Calculated properties

formula; space group; theory; remark; result
PbRb₂O₃; Pnma, #62; r2SCAN; -; "conventional cell volume (24 atoms) 488.9 Å³; volume per atom 20.37 Å³"
rhombohedral nickel carbide; -; BEEF-vdW; -; "cell volume (hexagonal axes) 240.9 Å³; number of atoms in the cell 24"
BaGe₃O₄; P6̄2c, #190; r2SCAN; -; "cell volume 271.8 Å³; number of formula units Z 2"
SnGeO₂; Pmn2₁, #31; rev-vdW-DF2; -; cell volume (8 atoms) 145.1 Å³
PbZrSr₂O₆; Fm3̄m, #225; r2SCAN; -; "unit cell volume 587.6 Å³; number of formula units Z 4"
GaSiCN; P3m1; MS2; -; "unit cell volume 43.95 Å³; number of atoms in the cell 4; volume per atom 10.99 Å³"
RuScB₂; Pnma, #62; r2SCAN; -; "conventional cell volume (Z = 4) 179.0 Å³; volume per atom 11.19 Å³"
AlScGa₂O₆; R3, #146; PBEsol; -; "volume of the unit cell (hexagonal axes) 295.6 Å³; number of atoms in the cell 30"
NbMoSe4; Cm; r²SCAN+D3(BJ)-ATM; -; "volume of the unit cell 255.6 Å³; number of formula units Z 2; volume per atom 21.30 Å³"
TaZrC₂; P4/nmm, #129; PET-OMAD-S (machine-learned potential); -; "cell volume V (Z = 2) 93.79 Å³; volume per atom 11.72 Å³"
FeO; P42/mmc; PET-OMat-S (machine-learned potential); not the ground state; "cell volume V 51.11 Å³; number of formula units Z 2"
NbTlOI₄; C2, #5; optB86b-vdW; -; unit-cell volume (Z = 2) 447.4 Å³
In₃P₂Sb; P3m1, #156; LDA; -; cell volume V (6 atoms) 167.0 Å³
Al₃Ni₂; I4/mmm, #139; HSE06; -; cell volume V (Z = 2) 125.1 Å³
tetracalcium aluminoferrite; Ima2, #46; r2SCAN; -; "unit cell volume 417.6 Å³; number of atoms in the cell 36"
BaSrCu2O4; P4/mmm; r2SCAN; -; "unit cell volume (8 atoms) 112.7 Å³; volume per atom 14.09 Å³"
Hg₂BaCs₂F₄; C2/m, #12; r²SCAN+rVV10; -; cell volume (36 atoms) 990.7 Å³
Li2Fe5S8; C2; r2SCAN; -; volume of the conventional unit cell (30 atoms) 608.1 Å³
Pt₉Mn₂Hf; P3̄m1, #164; r2SCAN; -; "volume of the conventional unit cell 184.4 Å³; number of atoms in the cell 12"
InGaTe2; R-3m; LDA; -; "conventional cell volume (hexagonal axes) 310.8 Å³; number of formula units Z 3"
NbWO₄; Cmmm, #65; PBEsol; -; "unit cell volume (Z = 2) 136.0 Å³; volume per atom 11.33 Å³"
Al₃Ga₃AsP₅; Cm, #8; PBEsol; -; "cell volume 496.5 Å³; number of formula units Z 2"
CdPb₂O₂Cl₂; C2/m, #12; HSE06; -; "unit cell volume (14 atoms) 320.3 Å³; volume per atom 22.88 Å³"
Ru₄NbTaTi₂; P4/mmm, #123; r2SCAN; -; volume of the unit cell (8 atoms) 121.1 Å³
Zn₂HgCdS₄; Cm, #8; Stillinger-Weber (force field); -; "unit cell volume 356.2 Å³; number of formula units Z 2; volume per atom 22.27 Å³"
BaPdS2; Cmcm; rev-vdW-DF2; -; cell volume (Z = 4) 403.8 Å³
IrCoNi2Si4; Pm; PBEsol; -; unit-cell volume (Z = 1) 99.28 Å³
HgNa₃; I4/mmm, #139; PET-OMat-S (machine-learned potential); -; cell volume V (Z = 2) 236.4 Å³
SnSr₂Sb₂; Cmc2₁, #36; r2SCAN; -; "volume of the unit cell (20 atoms) 698.1 Å³; volume per atom 34.90 Å³"
In₂O₅As; P1̄, #2; r2SCAN; -; "cell volume (16 atoms) 212.5 Å³; volume per atom 13.28 Å³"
Mn₄ScCe; I4̄m2, #119; r2SCAN; -; "conventional cell volume (Z = 2) 220.4 Å³; volume per atom 18.37 Å³"
Sn₂HfS₅Se; P3m1, #156; HSE06+D3(BJ); -; "cell volume V 197.6 Å³; number of formula units Z 1"